According to MS1, CsPSSe2 (space group Immm) (+1.6% uniaxial strain along [100], other dimensions held) has a strain energy Es of 0.381 meV atom⁻¹ and an applied uniaxial stress (σ > 0 for tension) of 0.271 GPa.
At the HSE06 level, In4As2NP (space group #8) (+3% uniaxial strain along [001]) shows a strain energy Es of 5.054 meV atom⁻¹ and an applied uniaxial stress (σ > 0 for tension) of 2.449 GPa.
According to PET-OMat-S (machine-learned potential), Heusler TiCo2Ge (+1% biaxial strain in the (110) plane) has a strain energy Es of 2.481 meV atom⁻¹ and a mean in-plane stress (negative in compression) of 3.114 GPa.
According to PBEsol, cesium sodium scandium chloride double perovskite (+2% biaxial strain in the (001) plane) has a strain energy Es of 3.146 meV atom⁻¹ and a mean in-plane stress (negative in compression) of 0.840 GPa.
According to PET-OMat-S (machine-learned potential), CoPdNi4 (space group C2/m) (+1.5% uniaxial strain along [100]) has a strain energy Es of 1.158 meV atom⁻¹ and an applied uniaxial stress (σ > 0 for tension) of 2.162 GPa.
According to PET-OMat-S (machine-learned potential), U4ReOsAl6 (space group #164) (+4.5% uniaxial strain along [0001], other dimensions held) has a strain energy Es of 23.50 meV atom⁻¹ and an applied uniaxial stress (σ > 0 for tension) of 7.238 GPa.
At the HSE06 level, Nb2V3Mo (space group #166) (-3% biaxial strain in the (0001) plane) shows a strain energy Es of 28.89 meV atom⁻¹ and a mean in-plane stress (negative in compression) of -10.19 GPa.
At the GFN1-xTB (tight binding) level, PdCu8 (space group #139) (-1.2% uniaxial strain along [001]) shows a strain energy Es of 0.187 meV atom⁻¹ and an applied uniaxial stress (σ > 0 for tension) of -0.359 GPa.
At the SevenNet-0 (machine-learned potential) level, antiperovskite tetracobalt nitride (+1.5% biaxial strain in the (111) plane) shows a strain energy Es of 3.882 meV atom⁻¹ and a mean in-plane stress (negative in compression) of 3.883 GPa.
According to vdW-DF3-opt2, Ge4RuP4 (space group #1) (-1.5% biaxial strain in the (001) plane) has a strain energy Es of 5.697 meV atom⁻¹ and a mean in-plane stress (negative in compression) of -3.351 GPa.
According to PBEsol, Cd2Zn4SeS5 (space group #1) (+1% uniaxial strain along [001]) has a strain energy Es of 0.504 meV atom⁻¹ and an applied uniaxial stress (σ > 0 for tension) of 0.759 GPa.
According to r²SCAN, Zn3STe2 (space group #21) (-0.75% biaxial strain in the (001) plane) has a strain energy Es of 1.000 meV atom⁻¹ and a mean in-plane stress (negative in compression) of -0.780 GPa.
At the PBEsol level, Al2BP2As (space group #156) (+0.5% biaxial strain in the (0001) plane) shows a strain energy Es of 0.536 meV atom⁻¹ and a mean in-plane stress (negative in compression) of 0.963 GPa.
At the MACE-MPA-0 (machine-learned potential) level, In3GaP2Sb2 (space group #5) (+3% biaxial strain in the (100) plane, other dimensions held) shows a strain energy Es of 17.10 meV atom⁻¹ and a mean in-plane stress (negative in compression) of 2.935 GPa.
According to WC, Ba2BiBr (space group R-3m) (-3% biaxial strain in the (0001) plane) has a strain energy Es of 8.979 meV atom⁻¹ and a mean in-plane stress (negative in compression) of -1.188 GPa.
At the PET-OMat-S (machine-learned potential) level, HgTl2PbBr4 (space group #12) (-1.5% biaxial strain in the (010) plane) shows a strain energy Es of 1.032 meV atom⁻¹ and a mean in-plane stress (negative in compression) of -0.309 GPa.